Compound, Symmetry, Method, Remark, top zone-centre optical mode [cm-1]
YTaGa, P4/nmm, HSE, without LO-TO splitting, 207